Computed values

At the r2SCAN meta-GGA level, Ni3Si [Pmmn] shows a shortest Ni–Si bond length of 2.41 angstrom and a nearest-neighbour spacing d(Ni–Ni) of 2.42 angstrom.
According to r2SCAN meta-GGA, Mg3Ag12Ga [P4/mmm, #123] has a nearest-neighbour spacing d(Ag–Ag) of 2.87 angstrom, a shortest Ag–Ga bond length of 2.87 angstrom and a shortest Mg–Ag bond length of 2.91 angstrom.
According to r2SCAN meta-GGA, KNaHfO3 [C2/c, #15] has a shortest Hf–O bond length of 1.91 angstrom, a shortest Na–O bond length of 2.27 angstrom and a shortest K–O bond length of 2.90 angstrom.
According to r2SCAN meta-GGA, Y2ScZn2 [Immm, #71] has a nearest-neighbour spacing d(Zn–Zn) of 2.60 angstrom, a shortest Sc–Zn bond length of 2.74 angstrom and a shortest Y–Zn bond length of 3.05 angstrom.
At the r2SCAN meta-GGA level, MgCrIr2 [P4/mmm, #123] shows a shortest Cr–Ir bond length of 2.59 angstrom and a shortest Mg–Ir bond length of 2.70 angstrom.
At the r²SCAN+rVV10 level, NaMnUSe4 [Imma, #74] shows a shortest Mn–Se bond length of 2.60 angstrom, a shortest Na–Se bond length of 2.75 angstrom and a shortest U–Se bond length of 2.77 angstrom.
According to r²SCAN+U, Cs2GaVF6 [R-3m, #166] has a shortest V–F bond length of 1.96 angstrom, a shortest Ga–F bond length of 2.55 angstrom and a shortest Cs–F bond length of 3.19 angstrom.
At the r²SCAN+rVV10 level, PbGa2Br2Cl2 [C2/m] shows a shortest Pb–Cl bond length of 2.88 angstrom and a shortest Ga–Br bond length of 2.91 angstrom.